Computed values

- Au₄Pt₂La₃ (C2/m, no. 12): r2SCAN meta-GGA maximum ρλ over the transport axes 26.7 ×10⁻¹⁶ Ω m²
- Co₂NiSiO₄ (Cm, no. 8), at 300 kelvin: r2SCAN+U cubic anharmonic force as a percentage of the harmonic force at classical thermal displacements 18, Γ_4ph as a percentage of Γ_total for heat-carrying phonons 8, percentage of lattice thermal conductivity from wave-like tunnelling 2
- AuAg₂Ge (F4̄3m, no. 216): r2SCAN meta-GGA unscreened Drude plasma energy 5.71 eV, lowest plasmon energy ħω_pl 11.76 eV, plasmonic quality factor −ε1/ε2 at 633 nm 0.30, solar absorptance of an opaque sample 36 %, daylight transmission at 10 nm thickness 17 %, average interband contribution to Im(ε) in the 800–2500 nm range 24
- NdPdP (P63/mmc): HSE06 hybrid DFT (remark: 4f levels left out) computed band gap 0.00 eV
- Zr₂La₂O₅Se₂ (I4/mmm, no. 139), electrons as charge carriers: r2SCAN with spin–orbit coupling maximum power factor per unit relaxation time (PF/τ) at 300 K 13 ×10¹⁰ W/(m K² s), maximum power factor per unit relaxation time (PF/τ) at 600 K 26 ×10¹⁰ W/(m K² s), maximum power factor per unit relaxation time (PF/τ) at 900 K 38 ×10¹⁰ W/(m K² s)
- Sn₂CaBaO₆ (Pmc2₁, no. 26): r2SCAN meta-GGA principal component of the electric field gradient at the barium site -7.93 ×10²¹ V/m², η of the EFG at Ba 0.96, absolute value of eQV_zz/h at the barium nucleus 45.3 MHz, maximum barium nuclear quadrupole resonance (NQR) frequency 25.9 MHz, principal component of the electric field gradient at the calcium site -1.88 ×10²¹ V/m², η of the EFG at Ca 0.01
- Pt₉RhSc₂ (P4/mmm, no. 123): r2SCAN meta-GGA heat of formation -0.73 eV atom⁻¹
- Ni₃Hf (Pmmn, no. 59): SevenNet-l3i5 (machine-learned potential) bulk elastic modulus 189 GPa
- CaAg₂SiS₄ (Pmn2₁, no. 31), -1.5% (001) biaxial strain: HSE06 hybrid DFT photon energy at which the absorption coefficient reaches 10 μm⁻¹ 4.149 eV, reflectivity R(λ = 589 nm) 16.20 %, n(589 nm) 2.347, extinction coefficient at 589 nm 0.000, n(193 nm) 2.245, extinction coefficient at 193 nm 1.331
- IrCa₂Si₂ (P4/mbm, no. 127): r2SCAN meta-GGA maximum ρλ over the transport axes 49.8 ×10⁻¹⁶ Ω m²
- Cd₂Ba₂P₃ (C2/m, no. 12): r2SCAN+rVV10 energy above the hull (EAH) 0.0 meV/atom, cohesive energy per atom 3.45 eV atom⁻¹, ρ 5.27 g/cm^3
- NpLaNa₂O₆ (P2₁/c, no. 14): r2SCAN meta-GGA cell volume per atom 14.6 Å3/atom
- tin sesquisulfide (P2₁/m, no. 11): r2SCAN+rVV10 shifted to the HSE06 gap refractive index at 589 nm at 20° to the c axis 3.28, 589 nm refractive index along an indicatrix axis inclined at 28° to a 3.65, refractive index nb at 589 nm 4.33
- SnHgSr (P6₃mc, no. 186): DFT (PBEsol) lowest zone-centre optic mode frequency (negative when imaginary) 52.38 cm⁻¹
- Ag₂TlCs₂Br₇ (I4/mmm, no. 139): r2SCAN+rVV10 reflectance dip wavelength 540 nm, dip reflectance 2 %
- Mo₂Ta₂Ti₃MgC₈ (R3̄m, no. 166): r2SCAN meta-GGA rigidity modulus 188 GPa, elastic modulus (E) 458 GPa
- C₁₅H₁₅ClCuN₃ (Cmc2₁, no. 36): HSE06 hybrid DFT computed band gap 3.32 eV
- Ta₁₀FeBa₄O₃₀ (Imm2, no. 44): r2SCAN+U distance between the nearest tantalum and oxygen atoms 1.91 Å, distance between the nearest iron and oxygen atoms 2.20 Å, distance between the nearest barium and oxygen atoms 2.68 Å
- InAuCu₂ (Pmmn, no. 59): r2SCAN meta-GGA optical reflectivity R at 450 nm 53 %, optical reflectivity R at 550 nm 55 %, optical reflectivity R at 633 nm 76 %, optical reflectivity R at 650 nm 79 %
- TiCoCuIr (F-43m): DFT-LDA cell volume per atom 12.4 Å3/atom
- V₈Nb₃Ti (P3m1, no. 156): r2SCAN meta-GGA temperature coefficient of resistance (TCR) at 300 K 0.37 % per K, ρ(77 K) 16 μΩ cm, 300 K resistivity of a 8 nm line along the most conductive of the three axes 120 μΩ cm, 300 K current-weighted mean free path of conduction electrons 1.3 nm, Drude scattering time τ at 300 K 6.9 fs, electronic thermal conductivity from the Wiedemann–Franz law at 300 K 6.1 W/m·K
- AlCuPt (F4̄3m, no. 216): r2SCAN meta-GGA DOS near EF (about ±0.2 eV) 0.339 states/eV per atom, average Fermi velocity 9.084 10⁵ m/s
- Cr₂CAs (P6₃/mmc, no. 194): r2SCAN meta-GGA magnetization M 0.00 Bohr magnetons per atom
- Zn₃IrCa₄ (Pmm2, no. 25), 193Ir nuclear gamma resonance (NGR) spectrum: r2SCAN meta-GGA Ir IS vs. Ir metal 1.69 mm/s